Calculated properties

L12 Ni3Sn [Pm-3m] (+1.5% biaxial strain in the (001) plane) was studied in PET-MAD-S 1.6 (machine-learned potential), where its lowest optical phonon at the zone centre (negative if imaginary) equals 142.5 cm⁻¹.

Within HSE06 + spin-orbit coupling, CuAuTeSe3 [P21/m] is found to have a undoped conductivity over relaxation time (300 K) of 0.0012 ×10¹⁸ per Ω m s, a undoped conductivity over relaxation time (600 K) of 0.11 ×10¹⁸ per Ω m s and a undoped conductivity over relaxation time (900 K) of 0.65 ×10¹⁸ per Ω m s.

Within DFT (r2SCAN), Sr2PtSn [P21/m] is found to have an interband ε2 (0.5 eV) of 16, an interband ε2 (0.75 eV) of 15, an interband ε2 (1 eV) of 14, an interband ε2 (1.25 eV) of 29, an interband ε2 (1.5 eV) of 18 and an interband ε2 (2 eV) of 10.

A neutral nickel vacancy (next to 2 Ni and 6 Sn) in Ni3Sn4 [R-3m] (28-atom cell, Sn-rich) was studied in DFT (PBEsol), where its formation energy equals 0.49 eV.